Calculated properties

When holmium at the sodium position in UBa2Na2O2S4 in P-1 is calculated with r²SCAN with HSE06 band edges (remark: further charges may be stable), the unpaired electron count excluding 4f shells at charge +2 is 0.00 and the unpaired electron count excluding 4f shells at charge +1 is 1.
When F_O in RbH₂PO₂ in Pnma (chemical potentials set by the host's decomposition products) is calculated with r²SCAN with HSE06 band edges, the formation energy (charge +1, Fermi level at VBM) is -1.98 eV, the formation energy (charge 0, Fermi level at VBM) is 2.05 eV and the formation energy (charge -1, Fermi level at VBM) is 5.79 eV.
We ran r²SCAN with HSE06 band edges on O_As in CuGa₂AsS₂ in I4̄m2 (growth conditions giving the lowest defect formation energy) and found that its defect formation energy with EF halfway between the VBM and CBM is 1.46 eV.
When Li₂Ni₃RhO₈ in C2/m is calculated with r²SCAN+U shifted to the HSE06 gap, the refractive index at 589 nm at 13° to the c axis is 1.53, the refractive index for 589 nm light polarised parallel to the b-axis is 3.06 and the refractive index at 589 nm in a direction 48° from the a axis is 3.53.
We ran r²SCAN + spin-orbit coupling on CeMnCl₆ in C2/m and found that its orbital moment per Ce atom for M ∥ [1 0 0.98] is -0.085 μ_B and its orbital moment μL of Ce for b-axis magnetisation is -0.052 μ_B.
When ordered Bi₂Te₂.₅Se₀.₅ in C2/m is calculated with r²SCAN+rVV10, the compression modulus is 31 GPa.
When In₇Sn₂ in P3̄1m is calculated with r2SCAN, the average volume of indium atoms by Bader partitioning is 26.1 Å^3 and the average volume of tin atoms by Bader partitioning is 28.3 Å^3.
We ran r²SCAN+rVV10 on C₃H₆N₈ in P1̄ and found that its dNN(H–N) is 1.01 Å and its dNN(C–N) is 1.31 Å.
We ran r2SCAN on Ba₄Mn₂ScSbO₁₀F(1 0 0) surface in I4₁md and found that its electron work function is 2.76 eV.
We ran r²SCAN with HSE06 band edges on V_Se in kesterite Cu₂ZnSnSe₄ in I4̄ (growth conditions giving the lowest defect formation energy) (remark: further charges may be stable) and found that its defect formation energy with EF halfway between the VBM and CBM is 1.38 eV.
We ran r²SCAN+rVV10 on Pt₇Te in I4/mmm and found that its calculated density is 18.05 g/cm3, its energy above the convex hull of competing phases is 34 meV atom⁻¹, its cohesive energy Ec is 5.73 eV per atom and its total DOS at the Fermi energy is 1.27 per eV per atom.
When HgIn₂Te₄ in R3̄m is calculated with optB86b-vdW, the calculated density is 6.28 g/cm3, the energy above the convex hull of competing phases is 97 meV atom⁻¹ and the total DOS at the Fermi energy is 0.13 per eV per atom. Measurements on HgIn2Te4 (phase not stated) find a density of 6.3 g/cm³ (structure assignment uncertain).